{"formula": "ZrNiSi₃", "sg": "Cmmm, #65", "xc": "DFT (r2SCAN)", "lowest principal value of ρe-ph at room temperature from the r2SCAN functional [uOhm cm]": 27.65, "ρ_max/ρ_min over crystal directions in r2SCAN": 2.94, "r2SCAN electron-phonon resistivity at 77 K in the Ziman approximation [uOhm cm]": 4.66, "temperature coefficient of resistivity (TCR) due to electron-phonon scattering at room temperature, calculated with r2SCAN [% per K]": 0.382, "τ_Drude (300 K, r2SCAN) [fs]": 12.9, "ħω_p (r²SCAN) [eV]": 3.27}
{"formula": "chalcopyrite AgInSe2", "sg": "I-42d", "xc": "r2SCAN+rVV10, averaged at 300 K", "mean hole effective mass mh* [m_0]": 0.52}
{"formula": "ZnMnF₅", "sg": "P-1, #2", "xc": "DFT (r2SCAN)", "site magnetic moment (max.) [μB]": 3.24, "magnetic polarization J [T]": 0.54, "ferromagnetic stabilization energy relative to the lowest competing magnetic order [meV per magnetic atom]": 1}
{"formula": "AlVO₄", "sg": "C2/m, #12", "xc": "DFT (r2SCAN)", "density [g/cm³]": 2.51, "energy above the convex hull of competing phases [meV per atom]": 27, "cohesive energy (E_coh) [eV/atom]": 6.10}
{"formula": "Ni₂Rh₄Hg₇Pb₅", "sg": "Cm, #8", "xc": "r2SCAN+rVV10", "computed electronic band gap [eV]": 0.00}
{"formula": "MnFeCoNi₅", "sg": "P4/mmm, #123", "case": "in the MnFePtNi₅ lattice", "xc": "DFT (LDA)", "remark": "doubtful", "magnetization M [μB/atom]": 1.26}
{"formula": "zinc-blende CdS", "sg": "F-43m", "case": "+2.4% biaxial strain in the (001) plane", "measured": "unstrained CdS (zincblende, F-43m): band gap = 2.4 eV (300 K, direct)", "xc": "GW (G₀W₀@PBE)", "computed minimum vertical band gap [eV]": 1.781}
{"formula": "Ru₂ZrSi", "sg": "Fm-3m, #225", "xc": "r2SCAN+rVV10", "mean atomic volume [Å3/atom]": 14.6}
{"formula": "ScCuSi", "sg": "Pnma", "xc": "r2SCAN+rVV10", "mean atomic volume [Å3/atom]": 15.4}
{"formula": "TlPbSb", "sg": "P-6m2", "xc": "r2SCAN with spin-orbit coupling", "r2SCAN average energy separation of spin-split bands at the Fermi level [meV]": 162}
{"formula": "wurtzite ZnO", "case": "+2% isotropic strain within the (0001) plane", "measured": "unstrained ZnO (wurtzite, P63mc): band gap = 3.37 eV (bulk)", "xc": "GW (G₀W₀@PBE)", "computed electronic band gap [eV]": 1.85}
{"formula": "Ni₅F₁₂", "sg": "P2/m, #10", "xc": "r2SCAN+U", "site magnetic moment (max.) [μB]": 1.75, "magnetic polarization J [T]": 0.00, "ferromagnetic stabilization energy relative to the lowest competing magnetic order [meV per magnetic atom]": -12.6}